ZnBeSe2 (No. 8) (T = 300 K) was studied in r2SCAN meta-GGA, where its κL along a equals 15 W m⁻¹ K⁻¹, its κL,b equals 19 W m⁻¹ K⁻¹ and its c-axis lattice thermal conductivity equals 15 W m⁻¹ K⁻¹. PmTbIn2Te4 (No. 10) was studied in r2SCAN+rVV10, where its enthalpy of formation equals -1.15 eV/atom. SrLaAu4 (No. 71) was studied in r2SCAN meta-GGA, where its reflectivity at 450 nm equals 36 %, its reflectivity at 550 nm equals 53 %, its reflectivity at 633 nm equals 55 % and its reflectivity at 650 nm equals 55 %. Fe2MoAl (No. 225) was studied in r2SCAN meta-GGA, where its enthalpy of formation equals -0.11 eV/atom. MoSe2(0001) covered by Cu2ZnGeSe4(001) was studied in r2SCAN+rVV10, where its W_sep equals 0.363 J/m2, its shortest film–substrate distance equals 2.49 Å and its interface dipole equals 0.350 eV. Within r2SCAN+rVV10, SrRhBi2 (P4/nmm) is found to have a mass density of 9.15 g/cm³. Within r2SCAN+rVV10, the YMgInTe3(130) surface (No. 63) (top layer Mg, then In) is found to have a vertical relaxation of surface magnesium (negative towards the centre of the slab) of -0.27 Å. the La2ZnO4(010) surface (No. 12) (top layer La2ZnO4, then La2ZnO4, from the bulk band edges) was studied in r2SCAN meta-GGA, where its conduction band minimum below the vacuum level equals 1.02 eV.